Simulation summary

| crystal | space group | theory | result |
|---|---|---|---|
| CrO6W | Pmm2 | GGA-PBEsol | conventional cell volume (Z = 1) 106.5 Å³ |
| FNp2O4 | R-3m | r²SCAN | unit cell volume (hexagonal axes) 282.9 Å³; number of atoms in the cell 21 |
| BaMnPb2Se4 | Cmcm | r²SCAN+rVV10 | cell volume (32 atoms) 939.2 Å³ |
| CaNb2O6Sr | P4/mmm | r²SCAN | cell volume V (10 atoms) 129.7 Å³ |
| BiFSe2Sr | P4/nmm | HSE06+D3 | volume of the unit cell 240.2 Å³; number of formula units Z 2 |
| CaLiP | P63/mmc | r²SCAN+rVV10 | conventional cell volume (6 atoms) 114.4 Å³ |
| CsF2Tl | C2/m | GGA-PBEsol | volume of the unit cell 386.1 Å³; number of atoms in the cell 16 |
| AuBr3Rb4 | Cmmm | r²SCAN+rVV10 | unit cell volume 642.9 Å³; number of formula units Z 2 |
| delafossite CuLaO2 | - | vdW-DF3-opt2 | unit cell volume (hexagonal axes) 216.1 Å³; number of atoms in the cell 12 |
| Si6TaV2 | C222 | GGA-PBEsol | unit-cell volume 236.4 Å³; number of formula units Z 2 |
| SnWS4 | P-6m2 | PBE+D3(BJ) | volume of the unit cell (6 atoms) 117.1 Å³; volume per atom 19.52 Å³ |
| CoVO2F2 | Ama2 | PBE+U | volume of the conventional unit cell 546.7 Å³; number of formula units Z 8; volume per atom 11.39 Å³ |